Calculated properties

compound; theory; CBM of MoS2 relative to SnS [eV]
MoS2/SnS van der Waals heterostructure; r2SCAN+rVV10 with HSE06 band edges; -1.04